First-principles data

| crystal | symmetry | method | unit-cell volume (Z = 2) [Å³] | volume per atom [Å³] |
|---|---|---|---|---|
| Pd2PtZn2O8 | C2/m | PBEsol | 294.7 | 11.34 |